DFT results

Compound  Space group  System  Method  Result
VMo2TaSe8  P3m1  -0.75% [11-20] uniaxial strain  mBEEF  density of states within about 0.4 eV of the Fermi level 0.181 states/eV per atom; spin polarisation near the Fermi level 3.81 %; largest spin moment on one atom 1.309 μB
MgCuIn4  I4/mcm  neutral copper vacancy defect (Vac_Cu), cell size N_atoms = 24  r2SCAN+SOC  density of states within about 0.4 eV of the Fermi level 0.331 states/eV per atom
PbSi5  Fmm2  -  TPSS  density of states within about 0.4 eV of the Fermi level 0.113 states/eV per atom
tetragonal rutile VO2  -  yttrium-for-vanadium substitution (Y_V), 1-in-8 replacement  r2SCAN-L  density of states within about 0.4 eV of the Fermi level 0.402 states/eV per atom; spin polarisation near the Fermi level 95.06 %; net spin moment of the cell 6 μB; largest spin moment on one atom 1.046 μB
Ni12Sn3Sb  P4/mmm  Mn substituting for Ni (site 2 of 5), 8.33% Mn  PBEsol  density of states within about 0.4 eV of the Fermi level 0.735 states/eV per atom; spin polarisation near the Fermi level -3.02 %; net spin moment of the cell 2.567 μB; largest spin moment on one atom 2.794 μB
Ti8SnGeN4O2  Imm2  -1.2% biaxial strain in the (001) plane  r2SCAN+D3(BJ)  density of states within about 0.4 eV of the Fermi level 0.489 states/eV per atom
SrIrIn  Pnma  -  BLYP  density of states within about 0.4 eV of the Fermi level 0.487 states/eV per atom
Pb2HfNbO6  P4/mmm  P4/mmm atomic arrangement with 33% mixed pairs  r2SCAN+SOC  density of states within about 0.4 eV of the Fermi level 0.400 states/eV per atom